ordered Si0.5Sn0.5O2 (Cmmm, #65); PBE; unit cell volume (12 atoms): 123.9 Å³; volume per atom: 10.33 Å³
Cd7BeS6Se2 (P3m1); r2SCAN; unit cell volume: 398.1 Å³; number of formula units Z: 1
Si4B2O11 (P-4m2); PBE; unit cell volume: 406.0 Å³; number of formula units Z: 1; volume per atom: 23.88 Å³
ZrSc3O (Pm-3m, #221); PBEsol; unit cell volume (Z = 1): 89.10 Å³
rock-salt cerium arsenide; r2SCAN; unit cell volume (8 atoms): 225.8 Å³
NbCo4Pt (F-43m); PET-OMat-S (machine-learned potential); unit cell volume (24 atoms): 302.2 Å³; volume per atom: 12.59 Å³
Na4H3F (P4/mmm); PBE; unit cell volume: 109.7 Å³; number of formula units Z: 1
zincite (zinc oxide); r2SCAN; unit cell volume (4 atoms): 47.51 Å³; volume per atom: 11.88 Å³
orthorhombic silver niobate (Pbcm, #57); BEEF-vdW; unit cell volume (Z = 8): 515.2 Å³
In2Bi2S (R-3m, #166); HISS; unit cell volume (hexagonal axes): 409.3 Å³; number of atoms in the cell: 15
yttrium orthoaluminate (P21/m, #11); MACE-MPA-0 (machine-learned potential); unit cell volume: 137.5 Å³; number of formula units Z: 2
Ga2Mg4Ba (Cmmm, #65); r2SCAN; unit cell volume: 349.2 Å³; number of atoms in the cell: 14; volume per atom: 24.94 Å³
Cd3Ni3Sb4O16 (P21/c); r2SCAN+U; unit cell volume: 627.6 Å³; number of atoms in the cell: 52
NiRhSn2 (Pmc21); r2SCAN; unit cell volume: 141.7 Å³; number of formula units Z: 2; volume per atom: 17.71 Å³
Ni3Fe3Sb4 (C2/m, #12); r2SCAN+rVV10; unit cell volume: 1277 Å³; number of formula units Z: 8
AuBSi (P63/mmc, #194); LDA; unit cell volume: 80.97 Å³; number of atoms in the cell: 6